AlZn2O2N (#36), (010)-oriented surface | band alignment in G0W0 (on r2SCAN's bands) | surface quasiparticle ionisation energy (IE) from G_0W_0 7.65 eV | depth of the G0W0 quasiparticle conduction band edge below the vacuum level 3.73 eV
AlVP4O14 (#2), (1-10)-oriented surface | band alignment in G0W0 (on r2SCAN's bands) | surface quasiparticle ionisation energy (IE) from G_0W_0 11.13 eV | electron affinity χ of the lowest-energy surface from G_0W_0 7.53 eV
MgGaIO6 (P42nm), (110) surface | band alignment in G0W0 (on r2SCAN's bands) | surface quasiparticle ionisation energy (IE) from G_0W_0 10.13 eV | electron affinity χ of the lowest-energy surface from G_0W_0 6.48 eV
SrSb2F12 (#115), (001)-oriented surface | band alignment in G0W0 (on r2SCAN's bands) | surface quasiparticle ionisation energy (IE) from G_0W_0 13.89 eV | depth of the G0W0 quasiparticle conduction band edge below the vacuum level 3.41 eV
AlZn2AgTe4 (#121), (110)-oriented surface | band alignment in G0W0 (on r2SCAN's bands) | surface quasiparticle ionisation energy (IE) from G_0W_0 6.20 eV | electron affinity χ of the lowest-energy surface from G_0W_0 3.89 eV